Simulation summary

In2Sr3As4 in C2/c, #15 by r2SCAN+rVV10 → maximum phonon frequency 238 cm^-1, maximum ωLO(Γ) 238 cm^-1, phonon band center 124 cm^-1, θD (from mean phonon frequency) 238 K, maximum phonon gap 0 cm^-1, energy of zero-point lattice vibrations 23.1 meV/atom
Al2Ca5P6 in Pbam, #55 by r²SCAN → maximum phonon frequency 448 cm^-1, phonon band center 227 cm^-1, θD (from mean phonon frequency) 435 K, maximum phonon gap 27 cm^-1, energy of zero-point lattice vibrations 42.2 meV/atom, gravimetric heat capacity at constant volume (298 K) 0.660 J/g·K
Li2(BF4)F in I41/amd by r²SCAN → maximum phonon frequency 1184 cm^-1, maximum ωLO(Γ) 1183 cm^-1, phonon band center 412 cm^-1, θD (from mean phonon frequency) 790 K, maximum phonon gap 238 cm^-1, energy of zero-point lattice vibrations 76.6 meV/atom
chalcopyrite beryllium silicon nitride by r²SCAN → maximum phonon frequency 1101 cm^-1, maximum ωLO(Γ) 1101 cm^-1, phonon band center 635 cm^-1, θD (from mean phonon frequency) 1218 K, maximum phonon gap 0 cm^-1, energy of zero-point lattice vibrations 118.1 meV/atom
stannite-type FeCu2GeSe4 by r²SCAN → maximum phonon frequency 273 cm^-1, maximum ωLO(Γ) 269 cm^-1, phonon band center 154 cm^-1, θD (from mean phonon frequency) 296 K, maximum phonon gap 7 cm^-1, energy of zero-point lattice vibrations 28.7 meV/atom
Sr2FeO4 in I4/mmm by r2SCAN+U (remark: has imaginary modes; may be too low, without LO-TO splitting) → maximum phonon frequency 607 cm^-1
KGaSe2O8 in C2/m, #12 by r²SCAN → maximum phonon frequency 979 cm^-1, maximum ωLO(Γ) 979 cm^-1, phonon band center 390 cm^-1, θD (from mean phonon frequency) 749 K, maximum phonon gap 231 cm^-1, energy of zero-point lattice vibrations 72.6 meV/atom
InPtBa2O6 in R-3m, #166 by r²SCAN (remark: has imaginary modes; may be too low, without LO-TO splitting) → maximum phonon frequency 745 cm^-1